Compound & Space group & System & Functional & Result \\
\hline
metanatrolite (Na2Al2Si3O10) & C2 & - & r²SCAN & energy above hull 45 meV/atom; cohesive energy 5.99 eV/atom; density 2.69 g/cm³ \\
Ti₃Ni₄Bi₄ & #121 & - & r2SCAN + spin-orbit coupling & r2SCAN gap with the coupling 0.51 eV \\
tilasite (CaMg(AsO₄)F) & - & vacant As site & r2SCAN with HSE06 band edges & unpaired electrons (charge +2) 1; unpaired electrons (charge +1) 0.00; unpaired electrons (charge 0) 1; unpaired electrons (charge -1) 0.00; unpaired electrons (charge -2) 1 \\
SrScAgSSe₂ & #63 & - & PET-OMat-S (machine-learned potential) & volume 23.3 Å³ per atom \\